crystal, space group, theory, result
LuVO4, Cmcm, r2SCAN, cell volume V (Z = 4) 343.0 Å³
cubic GaN, -, LDA, cell volume V 89.79 Å³; number of atoms in the cell 8